Computed values

Formula & Symmetry & Case & Theory & Remark & Result \\
\hline
C2N3S3 & P21/c & - & r2SCAN+rVV10 & - & Pugh's ratio B/G 1.81; longitudinal sound velocity v$_L$ 3.42 km s⁻¹; transverse acoustic velocity 1.93 km s⁻¹; average sound velocity 2.14 km s⁻¹; Debye temperature 258 K; glass limit of κ$_{lat}$ 0.66 W/m-K \\
BiCuZrS$_4$ & Imma & hole transport & r2SCAN + SOC & The undoped crystal's own electrons and holes change the coefficient by 10 μV/K or more up to 10¹⁹ per cm³ at 600 K and up to 10²⁰ at 900 K, and the second set's often at heavier doping and lower temperature too. Those values, of which some even have their sign reversed, hang on the gap, and on giving electrons and holes the same relaxation time. r2SCAN usually makes a gap too narrow. HSE06 gives these bands a gap of 0.87 eV & Seebeck coefficient (1e+18 cm⁻³ doping, 600 K) 147 μV K⁻¹; Seebeck coefficient (1e+19 cm⁻³ doping, 600 K) 386 μV K⁻¹; Seebeck coefficient (1e+20 cm⁻³ doping, 600 K) 218 μV K⁻¹; Seebeck coefficient (1e+21 cm⁻³ doping, 600 K) 80 μV K⁻¹ \\
Ti$_2$NbMo & Cmcm & - & r2SCAN meta-GGA & - & unscreened plasma energy of the conduction electrons 5.29 eV; smallest eigenvalue of the unscreened plasma frequency tensor 4.77 eV; energy of the lowest-lying plasmon 10.44 eV; negative of the ratio of the real to the imaginary part of the permittivity at 633 nm 0.32; solar absorptance of an opaque sample 34 %; visible light transmittance of a 10 nm film 23 % \\
KNa2YSi6O15 & Imma & Al on Si's site, site 16j at 0.17 0.15 0.47 & r2SCAN with HSE06 band edges & - & no. of unpaired electrons for defect charge 0 1; no. of unpaired electrons for defect charge -1 0.00 \\
Ni$_2$Te$_3$O$_8$ & C2/c & calculated at 600 K & r2SCAN+U & - & ω at 50% κ$_{ph}$ accumulation (100 nm grains) 52 1/cm; ω at 90% κ$_{ph}$ accumulation (100 nm grains) 215 1/cm \\
Zn$_2$NI & Pnma & - & r2SCAN meta-GGA & - & single-axis rms displacement u$_{rms}$ (Zn, 298 K) 0.149 Å; single-axis rms displacement u$_{rms}$ (N, 298 K) 0.095 Å; single-axis rms displacement u$_{rms}$ (I, 298 K) 0.124 Å \\
C$_4$H$_7$N$_5$O & P$\bar{1}$ & - & r2SCAN+rVV10 shifted to the HSE06 gap & - & refractive index n at 42° from [010] (λ = 589 nm) 1.50; refractive index n at 54° from [010] (λ = 589 nm) 1.83; RI at 589 nm (48° from the c axis) 1.98 \\
KGeO$_6$I & P312 & uniaxial strain ε = +2.4% along [1$\bar{1}$00] & r2SCAN meta-GGA & - & strain energy E$_s$ 4.063 meV atom⁻¹; uniaxial stress σ (positive in tension) 3.712 GPa \\
MgZrN$_2$ & I4$_1$/amd & - & Boltzmann equation in r2SCAN & - & wave-like tunneling fraction of the lattice thermal conductivity at 300 K from the Boltzmann transport equation with r2SCAN 3.65 %; lattice thermal conductivity anisotropy ratio κ$_{max}$/κ$_{min}$ at 300 K (BTE, r2SCAN) 1.24; minimum over directions of the lattice thermal conductivity κ$_l$ at 300 K from r2SCAN Boltzmann transport 10.46 W/m-K; mean fractional phonon linewidth at T = 300 K from r²SCAN Boltzmann transport calculations 1.79 %; mean κ$_{lat}$ at T = 300 K obtained by solving the phonon Boltzmann equation with r2SCAN force constants 12.16 W/m-K \\
LiGaSi$_2$O$_6$ clinopyroxene & C2/c & Mg atom occupying a Li lattice site & r2SCAN with HSE06 band edges & The perfect crystal gains by a distortion that a defect or a carrier set off in another calculation, so it is probably unstable at 0 K, and these numbers are for the undistorted form & no. of unpaired electrons for defect charge +1 0.00; no. of unpaired electrons for defect charge 0 1; no. of unpaired electrons for defect charge -1 0.00 \\
chalcopyrite GaAlAs$_2$ & I$\bar{4}$2d & calculated at 600 K & r2SCAN meta-GGA & - & cubic-to-harmonic force ratio in percent at classical thermal displacements 23; percentage of the inverse lifetime of heat-carrying phonons due to four-phonon collisions 16; percentage of κ$_{lat}$ carried by phonon coherences 1 \\
CaTi(BO$_3$)$_2$ & R$\bar{3}$ & - & r2SCAN+U+rVV10 & - & D$_{calc}$ 3.30 g cm⁻³; energy above the convex hull of competing phases 2 meV atom⁻¹ \\
Y$_2$AgGe$_3$ & Fmmm & - & r2SCAN meta-GGA & - & imaginary dielectric function ε$_2$ (interband only) at 3 eV 14; imaginary dielectric function ε$_2$ (interband only) at 5 eV 8.0 \\
amorphous Si56Al32Zr12 oxide & - & - & r2SCAN+rVV10 & a learned potential made the glass; this method failed its lab check; its conductivities tend to be low & κ$_{AF}$ at 600 K 1.07 W/m-K \\
GaO & P4$_1$2$_1$2 & - & MACE-MPA-0+D3(BJ) (machine-learned potential) & - & cell volume per atom 16.0 Å3/atom \\
LaPr$_2$SmO$_4$Se$_3$ & Amm2 & - & r2SCAN meta-GGA & - & hole effective mass along b 0.44 m_e; hole effective mass along the a axis 1.2 m_e; m*$_h$,∥c 3.3 m_e \\
TlLaI & P-3m1 & - & r2SCAN+rVV10 & - & effective mass of electrons in the (001) plane 0.66 m_e; m$_e$* along c 2.3 m_e \\
TiOCl & Pmmn & - & vdW-DF-cx & - & local spin moment on Ti 0.00 μ_B \\
largely disordered Hf$_3$Ca deposited on a-HfO$_2$, with 4.5 O/nm² at the interface & - & - & r2SCAN meta-GGA & a learned potential made the glass; this method failed its lab check & EWF 3.410 eV \\
Cu2InAlTe4 & I-42m & (110) surface, ending in half a plane of Te over 2 Cu and, on the other side, ending in half a plane of Te over InAlTe2 & r2SCAN+rVV10 & - & mean E$_{surf}$ 0.71 J/m²; average isotropic surface stress (positive = tensile) 0.7 N/m \\
Mn$_2$TiSb & Fm$\bar{3}$m & - & r2SCAN meta-GGA & - & magnitude of m$_s$(Mn) with SOC 3.42 μ_B; magnitude of m$_s$(Ti) with SOC 1.37 μ_B; total spin moment M$_{spin}$ with spin–orbit coupling (SOC) 5.07 μB per formula unit \\
TiMn & Pm$\bar{3}$m & - & r2SCAN meta-GGA & - & shear modulus G 54.9 GPa; Young modulus 136 GPa; Poisson's ratio ν 0.23; D$_{calc}$ 6.14 g cm⁻³; bulk modulus −V(∂P/∂V) 85.0 GPa; elastic anisotropy index Aᵁ 0.13 \\
ScTiRu2 & Fm-3m & (110) surface, ending in ScTiRu2 over ScTiRu2 & r2SCAN meta-GGA & - & surface energy σ 2.35 J/m² \\
K$_2$Mn(OH)$_6$ & R$\bar{3}$ & - & r2SCAN+U & - & Mn quadrupolar coupling magnitude 5.12 MHz; highest-frequency Mn NQR line 1.54 MHz; main component V$_{zz}$ of the EFG tensor at O -10.8 ×10²¹ V/m²; η$_Q$(O) 0.98; O quadrupolar coupling magnitude 6.69 MHz; highest-frequency O NQR line 1.78 MHz \\